Computed values

When TiAl4O8 [C2/m] is calculated with Boltzmann equation in r2SCAN, the relative coherence contribution to the lattice thermal conductivity at 600 K (BTE, r2SCAN) is 13.00 %, the lattice thermal conductivity anisotropy ratio κ_max/κ_min at 600 K (BTE, r2SCAN) is 2.71, the lattice thermal conductivity along the least conductive direction at 600 K (BTE, r2SCAN) is 5.27 W/mK, the ⟨Γ/ω⟩ (phonon BTE, r2SCAN, 600 K) is 3.09 % and the isotropic average of the lattice thermal conductivity at 600 K at the r2SCAN level is 8.76 W/mK.